First-principles data

Q: What does r2SCAN give for GaCuHfGe (space group P4/nmm)?
A: The per-atom electron population of the occupied Ga(4p) states is 2.1, the occupied Ga 4p band center relative to the Fermi level is -3.23 eV, the per-atom electron population of the occupied Ge(4s) states is 1.4, the occupied Ge 4s band center relative to the Fermi level is -9.06 eV, the per-atom electron population of the occupied Ge(4p) states is 3.1 and the occupied Ge 4p band center relative to the Fermi level is -3.44 eV.

Q: What does r²SCAN+U and HSE06 give for FeLa2GeO6 (space group P-1)?
A: The frequency of the highest polar LO mode is 688 cm-1.

Q: What does r2SCAN give for SnPd3Ba2 (space group R-3m)?
A: The CIELAB lightness L* is 71, the a* is -1, the b* is 2 and the C* is 2.

Task: estimate the PBEsol result for SnFe2Sr2BaO9 (space group P-3m1).
Answer: Debye temperature from elastic constants 533.1 K